DFT results

Cd2CuGaTe4 (space group No. 121), sodium at the cadmium position (Na_Cd) by r2SCAN, against HSE06's band edges -> min(E_T − E_V, E_C − E_T) for the deepest defect level 0.08 eV, acceptor transition level of the dopant relative to the valence-band maximum 0.08 eV
CsVH2Br8 (space group P-1) by r2SCAN+rVV10 shifted to the HSE06 gap -> theoretical blueshift of the absorption onset from the bandgap 0.03 eV, E_onset (direct absorption, α = 10/μm) 1.45 eV, 589 nm absorption coefficient due to k-conserving transitions 29 per μm, ideal solar cell efficiency η (thickness L = 0.5 μm, direct absorption) 32.5 %